Calculated properties

formula & symmetry & functional & result \\
\hline
ZrPd2Au & Pmmn & r²SCAN & principal EFG component V$_{zz}$ at the Zr site 4.31 ×10²¹ V/m²; Zr quadrupolar asymmetry parameter η$_{Q}$ 0.07; abs(C$_{Q}$) for Zr 18.3 MHz; highest ν$_{NQR}$(Zr) 5.50 MHz; principal EFG component V$_{zz}$ at the Pd site -1.13 ×10²¹ V/m² \\
RhIrCu & P4/nmm & r²SCAN & principal EFG component V$_{zz}$ at the Rh site 0.93 ×10²¹ V/m²; Rh quadrupolar asymmetry parameter η$_{Q}$ 0.00; principal EFG component V$_{zz}$ at the Cu site 0.34 ×10²¹ V/m²; Cu quadrupolar asymmetry parameter η$_{Q}$ 0.00; abs(C$_{Q}$) for Cu 1.80 MHz; highest ν$_{NQR}$(Cu) 0.901 MHz \\
Ba1 Ga1 Mg2 Pt1 & P4/mmm, no. 123 & r²SCAN & principal EFG component V$_{zz}$ at the Mg site -4.57 ×10²¹ V/m²; abs(C$_{Q}$) for Mg 22.0 MHz; highest ν$_{NQR}$(Mg) 6.46 MHz; principal EFG component V$_{zz}$ at the Ga site -18.6 ×10²¹ V/m² \\
Ba2 In1 S5 Sc1 & Cmc2$_{1}$, no. 36 & r²SCAN+rVV10 & principal EFG component V$_{zz}$ at the Sc site 1.46 ×10²¹ V/m²; Sc quadrupolar asymmetry parameter η$_{Q}$ 0.06; abs(C$_{Q}$) for Sc 7.78 MHz; highest ν$_{NQR}$(Sc) 1.67 MHz; principal EFG component V$_{zz}$ at the In site 11.1 ×10²¹ V/m²; In quadrupolar asymmetry parameter η$_{Q}$ 0.76 \\